| formula | symmetry | method | electron mass m* in the basal (ab) plane [m_e] | electron mass parallel to the c-axis [m_e] |
|---|---|---|---|---|
| RbK2OsO4 | I-4m2, tetragonal | DFT-r2SCAN | 10 | 26 |